Task: estimate the r2SCAN+rVV10 result for C8H7N9O8 (P-1).
Answer: electron density-of-states effective mass 8.6 m_e, CB effective density of states at 300 K 6.3e+20 cm⁻³, E_CB2 − E_CB1 0.02 eV, hole mass 12 m_e, hole DOS mass m_dh 9.6 m_e and effective density of states in the valence band at 300 K 7.4e+20 cm⁻³

Q: What does PET-OMAD-S (machine-learned potential) give for CaTlN (P4/nmm)?
A: The bulk modulus is 67 GPa.

Q: What does WC give for ScAg2Si2 (I4/mmm)?
A: The N(E) within ~0.2 eV of E_F is 0.285 states/eV per atom.

Q: What does vdW-DF-C09 give for SrPtGa (P-6m2)?
A: The N(E) within ~0.2 eV of E_F is 0.588 states/eV per atom and the Fermi velocity averaged over the Fermi surface is 5.485 10⁵ m/s.